DFT results

With DFT-r2SCAN, we obtain for AuPt3Sn4Sr2 (space group P-4m2, #115) a volume of the conventional unit cell (10 atoms) of 235.9 Å³.
With DFT-PBEsol, we obtain for Sc3Pt2Al (space group Immm) a cell volume (Z = 2) of 222.0 Å³.
Calculations on Ge2WZr2 (space group P4/mbm, #127) with DFT-PBEsol yield a unit cell volume of 173.7 Å³ and a number of formula units Z of 2.
With DFT-r2SCAN, we obtain for MnFe4Si3 (space group Cmcm) a cell volume (32 atoms) of 372.8 Å³.
With DFT-PBEsol, we obtain for O6PbSrTi2 (space group I-42m, #121) a unit-cell volume (Z = 2) of 238.7 Å³ and a volume per atom of 11.93 Å³.
With DFT-r2SCAN, we obtain for BaFe4Ge6Ru2Sr2 (space group I4/mmm, #139) a volume of the unit cell (Z = 2) of 600.9 Å³ and a volume per atom of 20.03 Å³.
Calculations on AuPt4Ti5 (space group P4/mmm, #123) with DFT-r2SCAN yield a volume of the unit cell of 155.3 Å³ and a number of formula units Z of 1.
With DFT-r2SCAN, we obtain for Nb4TiV (space group P-1, #2) a unit cell volume (Z = 1) of 103.7 Å³.
Calculations on Ta2Ru (space group Fmmm) with DFT-PBEsol yield a volume of the conventional unit cell of 194.5 Å³ and a number of atoms in the cell of 12.
With r2SCAN+rVV10, we obtain for LaNOY (space group R3m, #160) a volume of the unit cell (hexagonal axes) of 188.5 Å³ and a number of formula units Z of 3.
With DFT-PBEsol, we obtain for CdO2Pd (space group P4/mmm, #123) a conventional cell volume of 48.92 Å³, a number of atoms in the cell of 4 and a volume per atom of 12.23 Å³.
Calculations on ScGaS3 (space group P21/m) with r2SCAN+D3(BJ) yield a unit-cell volume (Z = 2) of 225.4 Å³ and a volume per atom of 22.54 Å³.
Calculations on MoN6Nb2Ta2V (space group P-6, #174) with DFT-r2SCAN yield a unit-cell volume (12 atoms) of 131.9 Å³.
Calculations on As4GeS7 (space group P-3m1, #164) with rev-vdW-DF2 yield a unit-cell volume of 243.3 Å³ and a number of formula units Z of 1.
With revPBE, we obtain for O4TaW (space group Cmmm, #65) a cell volume V (12 atoms) of 141.0 Å³ and a volume per atom of 11.75 Å³.
Calculations on Ag6CdIn (space group P4/mmm) with DFT-r2SCAN yield a conventional cell volume of 145.1 Å³ and a number of formula units Z of 1.